First-principles data

Ag3 Ca3 Mg1 in C2/m
functional: r2SCAN
conventional cell volume (Z = 4): 738.9 Å³
volume per atom: 26.39 Å³

SnSe in I4mm
functional: r²SCAN+rVV10
unit cell volume: 107.7 Å³
number of atoms in the cell: 4

Au2 Y1 in I4/mmm
functional: SCAN
volume of the conventional unit cell (Z = 2): 122.9 Å³

Al1 C1 Nb1 in P4/nmm
functional: PET-OMAD-S (machine-learned potential)
unit-cell volume (6 atoms): 77.66 Å³

zincblende cadmium oxide
functional: LDA
unit cell volume (Z = 4): 126.8 Å³
volume per atom: 15.85 Å³

Ac3 Sn1 in Pm-3m
functional: r2SCAN
unit cell volume: 150.7 Å³
number of atoms in the cell: 4

Hf1 N2 Nb1 in Pmma
functional: PET-OMat-S (machine-learned potential)
conventional cell volume (8 atoms): 90.43 Å³

Cd2 Co1 N1 Pt1 in P4/mmm
functional: HSEsol
unit cell volume (Z = 1): 73.16 Å³
volume per atom: 14.63 Å³

GeSiO4 in Ima2
functional: PBEsol
unit cell volume (24 atoms): 493.3 Å³
volume per atom: 20.55 Å³

Hf3Hg4C2 in P-3m1
functional: r2SCAN
conventional cell volume (Z = 1): 164.5 Å³
volume per atom: 18.28 Å³

Ba3 In8 Mg3 in Immm
functional: r2SCAN
unit cell volume: 819.3 Å³
number of formula units Z: 2

Hg3 Mg2 S4 Se1 in I-4m2
functional: AM05
conventional cell volume: 509.3 Å³
number of formula units Z: 2

Cu7 Na9 O8 in Amm2
functional: r²SCAN+U
unit cell volume: 738.2 Å³
number of atoms in the cell: 48

CdZn5SSe5 in Cm
functional: Stillinger-Weber (force field)
volume of the unit cell: 554.3 Å³
number of atoms in the cell: 24

H2 Mn1 O4 Sn1 in Pc
functional: r²SCAN+rVV10
unit cell volume (Z = 2): 167.4 Å³

AgCd2InSe2S2 in Fmm2
functional: PET-OMat-S+D3(BJ) (machine-learned potential)
unit-cell volume (32 atoms): 844.0 Å³
volume per atom: 26.38 Å³

Ca2 N3 V1 in C2/c
functional: HSE06
conventional cell volume (Z = 4): 339.7 Å³

Ag2MnPbS4 in I-42m
functional: r2SCAN
volume of the unit cell: 385.8 Å³
number of formula units Z: 2

ideal β-cristobalite germania
functional: HSE06
conventional cell volume: 495.8 Å³
number of atoms in the cell: 24

B3 K1 O9 Zn4 in P2/c
functional: LAK
volume of the unit cell (34 atoms): 439.3 Å³

Se2 Te3 Zn5 in R3m
functional: PBE
unit cell volume (hexagonal axes): 814.1 Å³
number of formula units Z: 3

Cl4 F2 Ir1 K2 in I4/mmm
functional: r2SCAN
volume of the unit cell (Z = 2): 421.0 Å³

Sc4AuSnN in Cmcm
functional: r2SCAN
unit-cell volume (28 atoms): 546.3 Å³

K3 Pa1 Te6 Zr2 in C2/m
functional: r²SCAN+rVV10
volume of the conventional unit cell (Z = 2): 779.5 Å³
volume per atom: 32.48 Å³